NbIrZn in Cmcm, no. 63; PBEsol+DMFT; Sommerfeld coefficient: 3.714 mJ/(mol K²)
LaYCu₄O₈ in I4̄, no. 82; PBEsol+DMFT; Sommerfeld coefficient: 27.55 mJ/(mol K²)
NbIr (001) in P2₁/m, no. 11, 14.6 Å film; PBEsol+DMFT; Sommerfeld coefficient: 3.870 mJ/(mol K²)
Co5GaAl4 in P4/mmm; PBEsol+DMFT; Sommerfeld coefficient: 10.34 mJ/(mol K²)
Ti₄InN₂S in P6̄m2, no. 187, +2.4% biaxial strain in the (11-20) plane, other dimensions held; PBEsol+DMFT; Sommerfeld coefficient: 12.888 mJ/(mol K²)
Ti₂CuAl₃ in P2/m, no. 10; PBEsol+DMFT; Sommerfeld coefficient: 8.898 mJ/(mol K²)
VHf₂SeS₅ in Cm, no. 8, at 1 GPa; PBEsol+DMFT; Sommerfeld coefficient: 40.230 mJ/(mol K²)
LaCoNiP₂ in I4̄m2, no. 119; PBEsol+DMFT; Sommerfeld coefficient: 20.400 mJ/(mol K²)
MoCrN in P4/nmm; PBEsol+DMFT; Sommerfeld coefficient: 4.977 mJ/(mol K²)
Sc7Co2Se2 in Imm2, (010) surface, 6.9 Å film; PBEsol+DMFT; Sommerfeld coefficient: 49.26 mJ/(mol K²)
NiPt₃Te₄ in Fmmm, no. 69; PBEsol+DMFT; Sommerfeld coefficient: 3.832 mJ/(mol K²)
TiIr in P4/mmm, no. 123; PBEsol+DMFT; Sommerfeld coefficient: 5.622 mJ/(mol K²)